| compound | symmetry | system | theory | remark | acceptor level above the VBM [eV] | energy separation between the deepest defect level and the nearest band edge [eV] |
|---|---|---|---|---|---|---|
| AgCuCdSiTe4 | I-4 | Mn on Si's site | r²SCAN+rVV10, against HSE06's band edges | - | 0.48 | 0.48 |
| Rb₃As₂Cl₉ | P-3m1 | S_Cl center | r²SCAN+rVV10, against HSE06's band edges | - | 0.84 | 0.84 |
| B₂CS | I-42d | Be_B center | a hydrogen-like model (on r²SCAN+rVV10's band mass) | a hydrogen-like estimate | 0.07 | 0.07 |
| Cu₂CdSnSe₂S₂ | C2 | Fᵢ center | a hydrogen-like model (on r²SCAN's band mass) | a hydrogen-like estimate | 0.04 | 0.04 |
| 2H-WS2 | P63/mmc | P on S's site | a hydrogen-like model (on r²SCAN+rVV10's band mass) | a hydrogen-like estimate | 0.09 | 0.09 |
| Ag₆SiO₄(SO₄) | I4₁/amd | Co_Si center | r²SCAN, against HSE06's band edges | - | 0.87 | 0.03 |
| As₂Te₂Se | R-3m | Mg_As center | a hydrogen-like model (on r²SCAN+rVV10's band mass) | a hydrogen-like estimate | 0.00 | 0.00 |